Calculated properties

When R-3m GeSb2Te4(0001) on Fddd RuGa2(010) is calculated with r²SCAN+rVV10, the W_sep is 1.11 J/m^2 and the shortest nearest-neighbor distance across the interface is 2.60 Å. We ran r²SCAN+rVV10 on the SrBi2O4(100)/MgS(100) interface and found that its W_sep is 0.33 J/m^2, its shortest nearest-neighbor distance across the interface is 2.11 Å and its dipole-induced potential shift at the interface is -1.21 eV. We ran DFT-r2SCAN on ScIr4B (space group P6/mmm) and found that its volume is 14.9 A^3/atom. When Sr3Co(CN)3 (space group P63/m) is calculated with G0W0 with spin-orbit coupling, the calculated VBM–CBM gap is 2.08 eV. We ran r²SCAN+rVV10 on Ca3As4 (space group Fdd2, orthorhombic) (at 300 K) and found that its frequency ω at which the normalized cumulative κ_L reaches 50% is 39 cm^-1 and its frequency ω at which the normalized cumulative κ_L reaches 90% is 83 cm^-1. We ran DFT-r2SCAN on Ba8Zr3Sb4O24 (space group I4/mmm) (at 300 K) and found that its lattice thermal conductivity along the a axis within a single 100 nm grain is 3.0 W/m·K, its b-axis κ_ph within one 100 nm crystallite is 3.0 W/m·K and its κ_L along c in a single 100 nm grain is 2.3 W/m·K. When Zr2Al3 (space group Fdd2) is calculated with LAK, the N(E) within ~0.4 eV of E_F is 0.504 states/eV per atom. When FePtPdCu (space group I-4m2) is calculated with DFT-PBEsol, the calculated VBM–CBM gap is 0.00 eV.